First-principles data

| compound | symmetry | case | method | result |
|---|---|---|---|---|
| HfTiSe2Te2 | Pm | - | r2SCAN+D3(BJ) | lowest optical-branch frequency at the BZ center (negative for an imaginary mode) 75.23 cm-1 |
| Cd$_{2}$MgSe$_{3}$ | P6$_{3}$mc, hexagonal | - | DFT-PBEsol | lowest optical-branch frequency at the BZ center (negative for an imaginary mode) 21.38 cm-1; Tr(κ$_{L}$)/3 at 300 K 5.236 W/m·K; phonon thermal conductivity perpendicular to the c-axis at 300 K 5.820 W/m·K; lattice thermal conductivity parallel to c (300 K) 4.066 W/m·K; Tr(κ$_{L}$)/3 at 300 K with zero isotopic mass variance 5.356 W/m·K |
| Mo$_{2}$S$_{4}$Te$_{2}$W | Cm, monoclinic | +2% [010] uniaxial strain, lateral dimensions fixed | r2SCAN+D3(BJ) | lowest optical-branch frequency at the BZ center (negative for an imaginary mode) 89.45 cm-1 |
| double perovskite CoNbO$_{6}$Sr$_{2}$ | Fm$\bar{3}$m, cubic | - | PET-OMat-S (machine-learned potential) | lowest optical-branch frequency at the BZ center (negative for an imaginary mode) -44.23 cm-1 |
| CaLaO$_{6}$Zr$_{2}$ | R32, rhombohedral | - | SevenNet-l3i5 (machine-learned potential) | lowest optical-branch frequency at the BZ center (negative for an imaginary mode) -98.40 cm-1 |
| AgPtW | P4/nmm, tetragonal | - | HSEsol | lowest optical-branch frequency at the BZ center (negative for an imaginary mode) 42.28 cm-1 |
| AuMoZr$_{2}$ | Fm$\bar{3}$m, cubic | (001) biaxial strain, ε = +2% | DFT-PBEsol | lowest optical-branch frequency at the BZ center (negative for an imaginary mode) 117.9 cm-1 |
| Ga$_{4}$SeTe$_{3}$ | P3m1, trigonal | - | r2SCAN+D3(BJ) | lowest optical-branch frequency at the BZ center (negative for an imaginary mode) 16.79 cm-1 |